* Y2ScPt9 (space group P4/mmm, no. 123): r2SCAN meta-GGA cell volume V (12 atoms) 200.5 Å³
* HfTiCrSi2 (space group Cmmm, no. 65): DFT (PBEsol) cell volume V 295.1 Å³, number of atoms in the cell 20